CdCu$_{2}$GeS$_{2}$Se$_{2}$ (No. 42), -3.6% equibiaxial strain in (001) / PET-OMAD-S (machine-learned potential) / lowest zone-center optical phonon frequency (negative if imaginary): 41.28 cm-1
Pt$_{6}$NbMg (No. 123) / DFT (r2SCAN) / main component V$_{zz}$ of the EFG tensor at Mg: 0.28 ×10²¹ V/m² / η$_{Q}$(Mg): 0.00 / modulus of the magnesium nuclear quadrupole coupling e²Qq/h: 1.33 MHz / maximum magnesium nuclear quadrupole resonance (NQR) frequency: 0.399 MHz / η$_{Q}$(Nb): 0.00
Sr3Al3TaSi2O14 (P321) / DFT (r2SCAN) (remark: signs depend on the cell's orientation) / piezoelectric coefficient e11: -0.43 C/m2 / piezoelectric coefficient e14: 0.04 C/m2
C15 Co$_{2}$Hf (110) surface (No. 227), top layer a half layer of Co, then HfCo / DFT (r2SCAN) / μ$_{loc}$ (topmost Co atoms): 1.72 Bohr magnetons
CoPSe (cobalt phosphoselenide) (No. 61) / r²SCAN + SOC (remark: The undoped crystal's own electrons and holes change the coefficient by 10 μV/K or more up to 10¹⁹ per cm³ at 900 K, and the second set's often at heavier doping and lower temperature too. Those values hang on the gap, and on giving electrons and holes the same relaxation time. r2SCAN usually makes a gap too narrow) / ratio of electrical conductivity to relaxation time at 600 K without doping: 0.0023 ×10¹⁸ per Ω m s / ratio of electrical conductivity to relaxation time at 900 K without doping: 0.069 ×10¹⁸ per Ω m s
Mo$_{3}$B$_{2}$ (No. 127) / DFT-PBEsol / atomic volume: 11.2 Å³ per atom
Y$_{4}$LaSe$_{5}$ (No. 12) / DFT (r2SCAN) / wavelength of the dip in R(λ): 390 nm / dip reflectance: 6 %
BaSrTa2O7 (Immm), Ba and Sr on each other's sites, charge: 0 / DFT (r2SCAN) / site-exchange energy for two neighboring atoms: 0.53 eV
ZnV$_{3}$ (No. 65) / DFT (r2SCAN) / calculated energy gap: 0.00 eV
CsNpSbO6 (Imma) / DFT (r2SCAN) / electron band mass: 1.00 m0
Ag$_{7}$CaF$_{12}$ (No. 71) / hybrid DFT (HSE06) / largest sphere-integrated Ag moment magnitude: 0.57 Bohr magnetons / largest sphere-integrated F moment magnitude: 0.11 Bohr magnetons
In$_{2}$ZnAg$_{2}$S$_{5}$ (No. 20) / DFT (r2SCAN) / atomic volume: 23.5 Å³ per atom
Er<sub>2</sub>CuGe<sub>4</sub>O<sub>12</sub> (P-1, no. 2) / hybrid DFT (HSE06) (remark: 4f levels left out) / calculated smallest valence-to-conduction band separation at the same k-point: 4.60 eV
TiCa$_{2}$O$_{4}$ (No. 62), O vacancy (V$_{\mathrm{O}}$), Wyckoff 4c, x = 0.05, y = 0.25, z = 0.72 / DD-RSH-CAM (remark: further charges may be stable) / E(2+/+) - E$_{VBM}$: 3.95 eV / E$_{CBM}$ - E(2+/+): 3.70 eV / E(+/0) - E$_{VBM}$: 4.98 eV / E$_{CBM}$ - E(+/0): 2.67 eV
LaNi4B (P6/mmm) / DFT (r2SCAN) (remark: metallic, and in good metals electrons carry most of the heat) / carrier thermal conductivity at 300 K according to the Wiedemann–Franz law: 28 W/(m K) / ratio of bulk to shear moduli (K/G): 2.17 / longitudinal sound velocity v$_{L}$: 5.49 km/s / speed of sound (transverse waves): 2.93 km/s / mean sound velocity v$_{m}$: 3.28 km/s / θ$_{D}$: 416 K / κ$_{L}$,min: 1.2 W/(m K)
Ba$_{2}$GeP$_{2}$ (No. 14), mobile holes (h⁺) / HSE06 + SOC / absolute Seebeck coefficient S(T = 600 K) at doping level N = 1e+18 cm⁻³: 656 μV K⁻¹ / absolute Seebeck coefficient S(T = 600 K) at doping level N = 1e+19 cm⁻³: 459 μV K⁻¹ / absolute Seebeck coefficient S(T = 600 K) at doping level N = 1e+20 cm⁻³: 268 μV K⁻¹ / absolute Seebeck coefficient S(T = 600 K) at doping level N = 1e+21 cm⁻³: 102 μV K⁻¹
In$_{2}$Au$_{2}$Co (No. 164) / DFT (r2SCAN) / unit-cell parameter a: 4.503 Å / c: 5.671 Å / calculated density: 11.38 g/cm³ / average distance from each atom to its closest neighbor: 2.768 Å
Ta$_{4}$Ni$_{5}$O$_{15}$ (No. 147) / hybrid DFT (HSE06) / E$_{f}$: -2.33 eV/atom
ZnZrF6 (R-3), at 300 K / DFT (r2SCAN) / frequency at 50% cumulative lattice thermal conductivity: 61 cm-1 / frequency at 90% cumulative lattice thermal conductivity: 181 cm-1
chalcopyrite MgSiN2 (I-42d), holes / HSE06 + SOC / maximum PF/τ at 300 K: 29 ×10¹⁰ W/(m K² s) / maximum PF/τ at 600 K: 56 ×10¹⁰ W/(m K² s) / maximum PF/τ at 900 K: 67 ×10¹⁰ W/(m K² s)
AlGaZn$_{2}$Ag (No. 11) / DFT (r2SCAN) / average Ag Bader charge: -0.41 e / average Zn Bader charge: -0.06 e / average Ga Bader charge: -0.53 e / average Al Bader charge: 1.07 e
PdCoLa$_{4}$ (No. 15) / DFT (r2SCAN) / net magnetic moment μ: 0.10 μB per atom
SrAl3CmO7 (Cmm2) / DFT (r2SCAN) / average Sr Bader charge: 1.65 e / average Al Bader charge: 2.55 e / average Bader charge of Cm: 2.19 e / average O Bader charge: -1.64 e
rhombohedral MgTiO$_{3}$(01$\bar{1}$2) deposited on γ-Bi$_{2}$MoO$_{6}$(120) / r²SCAN+rVV10 with HSE06 band edges / VBO (film − the substrate): -0.46 eV / CBO (film − the substrate): 1.76 eV
Sc$_{5}$Cu$_{9}$Se$_{12}$ (No. 157), temperature: 300, bands: hse06, carriers: electrons, doping: 19 / perturbation theory (r²SCAN) / high-frequency dielectric constant ε$_{∞}$ used in the AMSET calculation: 11.5
NbPd/a-ZrO$_{2}$ stack / r²SCAN with HSE06 band edges (remark: a learned potential made the glass; doubtful) / φ$_{Bp}$: 3.841 eV
Sn4AsTeSe2 (P2/m) / r²SCAN+rVV10 / C11: 90.0 GPa / C12: 34.5 GPa / C13: 44.6 GPa / C22: 93.1 GPa / C23: 47.0 GPa / C33: 81.2 GPa
KPaAs$_{2}$O$_{8}$ (No. 164), O vacancy (V$_{\mathrm{O}}$) / DD-RSH-CAM (remark: further charges may be stable; The perfect crystal gains by a distortion that a defect or a carrier set off in another calculation, so it is probably unstable at 0 K, and these numbers are for the undistorted form) / E(2+/+) - E$_{VBM}$: 2.53 eV / E$_{CBM}$ - E(2+/+): 4.85 eV / E(+/0) - E$_{VBM}$: 2.65 eV / E$_{CBM}$ - E(+/0): 4.73 eV
HfNi15Zn4 (P4/mmm) / DFT (r2SCAN) / net spin moment with SOC: 5.59 μB per formula unit
Mg4MnN4 (P-1) / DFT (r2SCAN) / C11: 243 GPa / C12: 69.4 GPa / C13: 82.3 GPa / C22: 223 GPa / C23: 103 GPa / C33: 233 GPa
orthorhombic TaNi$_{3}$(001)/cubic GeTe(111) junction / r²SCAN+rVV10 / shortest nearest-neighbour distance across the interface: 2.24 Å / interface dipole: 0.68 eV
GeSeS (No. 25), T = 300 K / r²SCAN+rVV10 / size of cubic forces relative to harmonic forces in per cent for classical thermal motion: 16 / percentage contribution of four-phonon processes to the scattering of heat-carrying phonons: 10 / coherences' conductivity κ$_{C}$ as a percentage of total lattice thermal conductivity: 0.00